Simulation summary

Mn3As in Cmcm was studied in LDA, by a search for non-collinear orders, where its net moment μ$_{net}$ with unconstrained spin directions equals 0.67 μB per formula unit. Within r²SCAN+U, by a search for non-collinear orders, spinel ZnFe$_2$O$_4$ is found to have a net moment μ$_{net}$ with unconstrained spin directions of 0.00 μB per formula unit.